According to r²SCAN, Gd2 O7 Si2 (P4_12_12) has a CV at 50 K of 29 J/(mol K), a CV at 100 K of 79 J/(mol K), a CV at 200 K of 148 J/(mol K), a CV at 298 K of 190 J/(mol K), a CV at 600 K of 244 J/(mol K) and a CV at 1000 K of 262 J/(mol K).
At the r²SCAN+rVV10 level, Ba1 Mg1 S2 (Pmmn) shows a CV at 50 K of 26.8 J/(mol K), a CV at 100 K of 57.6 J/(mol K), a CV at 200 K of 84.0 J/(mol K), a CV at 298 K of 92.0 J/(mol K), a CV at 600 K of 97.6 J/(mol K) and a CV at 1000 K of 99.2 J/(mol K).
At the r²SCAN level, Ba2Mn3As2O2 (I4/mmm) shows a CV at 50 K of 63.0 J/(mol K), a CV at 100 K of 135.9 J/(mol K), a CV at 200 K of 191.7 J/(mol K), a CV at 298 K of 208.8 J/(mol K), a CV at 600 K of 220.5 J/(mol K) and a CV at 1000 K of 223.2 J/(mol K).
As measured, As2S3 (phase not stated) has a heat capacity of 116.3 J/(mol K) (298 K). According to r²SCAN+rVV10, anorpiment (As2S3) has a CV at 50 K of 36.5 J/(mol K), a CV at 100 K of 67.5 J/(mol K), a CV at 200 K of 100.5 J/(mol K), a CV at 298 K of 112.0 J/(mol K), a CV at 600 K of 121.5 J/(mol K) and a CV at 1000 K of 123.5 J/(mol K).
At the r²SCAN level, Y3HfN4 (Cmmm) shows a CV at 50 K of 22.4 J/(mol K), a CV at 100 K of 68.0 J/(mol K), a CV at 200 K of 132.8 J/(mol K), a CV at 298 K of 162.4 J/(mol K), a CV at 600 K of 188.8 J/(mol K) and a CV at 1000 K of 195.2 J/(mol K).
According to r²SCAN+U, Mg2MnWO6 (R3) has a CV at 50 K of 20 J/(mol K), a CV at 100 K of 66 J/(mol K), a CV at 200 K of 145 J/(mol K), a CV at 298 K of 187 J/(mol K), a CV at 600 K of 230 J/(mol K) and a CV at 1000 K of 242 J/(mol K).
According to r²SCAN+U, Fe1 Na1 O4 P1 (Pnma) has a CV at 50 K of 19.6 J/(mol K), a CV at 100 K of 56.7 J/(mol K), a CV at 200 K of 99.4 J/(mol K), a CV at 298 K of 123.2 J/(mol K), a CV at 600 K of 154.7 J/(mol K) and a CV at 1000 K of 166.6 J/(mol K).
According to r²SCAN+rVV10, Ba2GeAs2 (P21/c) has a CV at 50 K of 59.5 J/(mol K), a CV at 100 K of 96.5 J/(mol K), a CV at 200 K of 116.0 J/(mol K), a CV at 298 K of 120.5 J/(mol K), a CV at 600 K of 123.5 J/(mol K) and a CV at 1000 K of 124.5 J/(mol K).
According to r²SCAN, Ac2Zr2O7 (Fd-3m) has a CV at 50 K of 44 J/(mol K), a CV at 100 K of 104 J/(mol K), a CV at 200 K of 187 J/(mol K), a CV at 298 K of 224 J/(mol K), a CV at 600 K of 260 J/(mol K) and a CV at 1000 K of 268 J/(mol K).
According to r²SCAN, Ca2 O5 W1 (C2) has a CV at 50 K of 24.8 J/(mol K), a CV at 100 K of 64.8 J/(mol K), a CV at 200 K of 122.4 J/(mol K), a CV at 298 K of 152.8 J/(mol K), a CV at 600 K of 184.0 J/(mol K) and a CV at 1000 K of 193.6 J/(mol K).
According to r²SCAN, B4 Cu1 Er2 O10 (P2_1/c) has a CV at 50 K of 27 J/(mol K), a CV at 100 K of 80 J/(mol K), a CV at 200 K of 177 J/(mol K), a CV at 298 K of 250 J/(mol K), a CV at 600 K of 357 J/(mol K) and a CV at 1000 K of 398 J/(mol K).
According to r²SCAN+U, Co1 O6 Te1 Zn2 (C2/c) has a CV at 50 K of 28 J/(mol K), a CV at 100 K of 77 J/(mol K), a CV at 200 K of 149 J/(mol K), a CV at 298 K of 189 J/(mol K), a CV at 600 K of 231 J/(mol K) and a CV at 1000 K of 242 J/(mol K).